- Ba2Rh5Sb4 (#69): r²SCAN n(Sb 5p) per atom summed over filled states 3.5, mean energy of the filled antimony 5p states measured from the Fermi level -3.89 eV
- Sc5Ru3 (P63/mcm): r²SCAN n(Sc 3d) per atom summed over filled states 1.8, mean energy of the filled scandium 3d states measured from the Fermi level -2.01 eV, n(Ru 4d) per atom summed over filled states 7.7, mean energy of the filled ruthenium 4d states measured from the Fermi level -2.10 eV
- Mn3Nb2Ru (#12): r²SCAN n(Nb 4d) per atom summed over filled states 4.3, mean energy of the filled niobium 4d states measured from the Fermi level -2.05 eV, n(Mn 3d) per atom summed over filled states 5.6, mean energy of the filled manganese 3d states measured from the Fermi level -2.80 eV, n(Ru 4d) per atom summed over filled states 7.4, mean energy of the filled ruthenium 4d states measured from the Fermi level -2.92 eV
- ordered Ba0.5Ca0.5Te (#141): r²SCAN+rVV10 n(Ba 5p) per atom summed over filled states 6.0, barium 5p band centre (filled states only, valence band top at zero) -12.54 eV, n(Te 5s) per atom summed over filled states 1.9, tellurium 5s band centre (filled states only, valence band top at zero) -9.60 eV, n(Te 5p) per atom summed over filled states 5.4, tellurium 5p band centre (filled states only, valence band top at zero) -1.25 eV
- CeAc2CrO6 (Fm-3m): r²SCAN+U n(Ce 5d) per atom summed over filled states 1.3, mean energy of the filled cerium 5d states measured from the Fermi level -6.27 eV, n(Cr 3d) per atom summed over filled states 4.1, mean energy of the filled chromium 3d states measured from the Fermi level -4.32 eV
- InLaPt2 (#166): r²SCAN n(In 5s) per atom summed over filled states 1.2, mean energy of the filled indium 5s states measured from the Fermi level -6.45 eV, n(In 5p) per atom summed over filled states 2.0, mean energy of the filled indium 5p states measured from the Fermi level -3.44 eV
- Fe2GeI8 (C2/m): r²SCAN+U+rVV10 n(Fe 3d) per atom summed over filled states 6.1, iron 3d band centre (filled states only, valence band top at zero) -5.66 eV, n(Ge 4s) per atom summed over filled states 2.0, germanium 4s band centre (filled states only, valence band top at zero) -6.48 eV, n(Ge 4p) per atom summed over filled states 1.9, n(I 5p) per atom summed over filled states 5.3
- N2PdTi4 (#63): r²SCAN n(Ti 3d) per atom summed over filled states 2.7, mean energy of the filled titanium 3d states measured from the Fermi level -2.40 eV, n(Pd 4d) per atom summed over filled states 9.1, mean energy of the filled palladium 4d states measured from the Fermi level -4.10 eV, n(N 2p) per atom summed over filled states 4.2, mean energy of the filled nitrogen 2p states measured from the Fermi level -5.18 eV
- C7H10S2 (Fdd2): r²SCAN+rVV10 n(C 2p) per atom summed over filled states 3.1, n(H 1s) per atom summed over filled states 0.7, hydrogen 1s band centre (filled states only, valence band top at zero) -5.95 eV, n(S 3p) per atom summed over filled states 4.2, sulfur 3p band centre (filled states only, valence band top at zero) -2.58 eV
- Zr2CuAu3Al2 (P3m1): r²SCAN n(Zr 4d) per atom summed over filled states 3.1, mean energy of the filled zirconium 4d states measured from the Fermi level -2.62 eV, n(Cu 3d) per atom summed over filled states 9.7, mean energy of the filled copper 3d states measured from the Fermi level -3.50 eV, n(Au 5d) per atom summed over filled states 9.5, mean energy of the filled gold 5d states measured from the Fermi level -5.82 eV
- CaMo6S8 (#148): r²SCAN n(Mo 4d) per atom summed over filled states 5.1, mean energy of the filled molybdenum 4d states measured from the Fermi level -2.62 eV, n(S 3p) per atom summed over filled states 4.6, mean energy of the filled sulfur 3p states measured from the Fermi level -3.73 eV
- B7H8O16Sm (#2): r²SCAN+rVV10 n(Sm 5d) per atom summed over filled states 1.1, samarium 5d band centre (filled states only, valence band top at zero) -2.99 eV, n(H 1s) per atom summed over filled states 0.4, hydrogen 1s band centre (filled states only, valence band top at zero) -6.57 eV, n(B 2p) per atom summed over filled states 1.1, boron 2p band centre (filled states only, valence band top at zero) -5.24 eV
- Ag2Ca5Ge (#140): r²SCAN n(Ag 4d) per atom summed over filled states 9.9, mean energy of the filled silver 4d states measured from the Fermi level -5.15 eV, n(Ge 4s) per atom summed over filled states 1.8, mean energy of the filled germanium 4s states measured from the Fermi level -7.90 eV, n(Ge 4p) per atom summed over filled states 4.3, mean energy of the filled germanium 4p states measured from the Fermi level -1.61 eV
- MnPt12Sn3 (#123): r²SCAN n(Mn 3d) per atom summed over filled states 5.4, mean energy of the filled manganese 3d states measured from the Fermi level -2.77 eV, n(Pt 5d) per atom summed over filled states 9.0, mean energy of the filled platinum 5d states measured from the Fermi level -3.37 eV, n(Sn 5s) per atom summed over filled states 1.4, mean energy of the filled tin 5s states measured from the Fermi level -8.07 eV
- CeNi5Sn (#194): r²SCAN n(Ce 5d) per atom summed over filled states 2.8, mean energy of the filled cerium 5d states measured from the Fermi level -3.04 eV, n(Ce 4f) per atom summed over filled states 1.1, mean energy of the filled cerium 4f states measured from the Fermi level -0.95 eV, n(Ni 3d) per atom summed over filled states 8.8, mean energy of the filled nickel 3d states measured from the Fermi level -1.87 eV
- NiP2Zr (#62): r²SCAN n(Zr 4d) per atom summed over filled states 3.1, mean energy of the filled zirconium 4d states measured from the Fermi level -3.09 eV, n(Ni 3d) per atom summed over filled states 8.8, mean energy of the filled nickel 3d states measured from the Fermi level -2.83 eV, n(P 3p) per atom summed over filled states 3.7, mean energy of the filled phosphorus 3p states measured from the Fermi level -4.08 eV
- Br2Cs2F4Ir (#139): r²SCAN+rVV10 n(Cs 5p) per atom summed over filled states 6.0, cesium 5p band centre (filled states only, valence band top at zero) -7.19 eV, n(Ir 5d) per atom summed over filled states 6.7, iridium 5d band centre (filled states only, valence band top at zero) -3.27 eV, n(Br 4p) per atom summed over filled states 5.4, bromine 4p band centre (filled states only, valence band top at zero) -2.00 eV
- Ag2AuSbTe4 (#10): r²SCAN+rVV10 n(Ag 4d) per atom summed over filled states 9.8, mean energy of the filled silver 4d states measured from the Fermi level -4.62 eV, n(Au 5d) per atom summed over filled states 9.7, mean energy of the filled gold 5d states measured from the Fermi level -4.23 eV, n(Sb 5s) per atom summed over filled states 1.9, mean energy of the filled antimony 5s states measured from the Fermi level -9.17 eV
- CsO19P5V3 (#8): r²SCAN+U n(O 2p) per atom summed over filled states 5.0, oxygen 2p band centre (filled states only, valence band top at zero) -4.18 eV
- InLaTe2 (#38): r²SCAN+rVV10 n(La 5d) per atom summed over filled states 2.0, n(La 4f) per atom summed over filled states 0.2, lanthanum 4f band centre (filled states only, valence band top at zero) -1.99 eV, n(In 5s) per atom summed over filled states 1.4, indium 5s band centre (filled states only, valence band top at zero) -4.93 eV, n(In 5p) per atom summed over filled states 1.6
- Au2BaPd (#166): r²SCAN n(Ba 5p) per atom summed over filled states 6.0, mean energy of the filled barium 5p states measured from the Fermi level -13.85 eV, n(Pd 4d) per atom summed over filled states 9.5, mean energy of the filled palladium 4d states measured from the Fermi level -2.24 eV, n(Au 5d) per atom summed over filled states 9.8, mean energy of the filled gold 5d states measured from the Fermi level -4.40 eV
- delafossite CeKS2: r²SCAN+rVV10 n(K 3p) per atom summed over filled states 6.0, potassium 3p band centre (filled states only, valence band top at zero) -14.46 eV, n(Ce 5d) per atom summed over filled states 1.7, n(Ce 4f) per atom summed over filled states 1.2, cerium 4f band centre (filled states only, valence band top at zero) -0.33 eV, n(S 3p) per atom summed over filled states 4.8
- F6FeFr2Na (#225): r²SCAN+U n(Fe 3d) per atom summed over filled states 5.5, iron 3d band centre (filled states only, valence band top at zero) -4.90 eV, n(F 2p) per atom summed over filled states 5.8, fluorine 2p band centre (filled states only, valence band top at zero) -1.61 eV
- Ba4CaZr5O15 (Cmmm): r²SCAN n(Ba 5p) per atom summed over filled states 5.9, barium 5p band centre (filled states only, valence band top at zero) -10.71 eV, n(Zr 4d) per atom summed over filled states 1.8, zirconium 4d band centre (filled states only, valence band top at zero) -2.82 eV, n(O 2p) per atom summed over filled states 5.1, oxygen 2p band centre (filled states only, valence band top at zero) -1.74 eV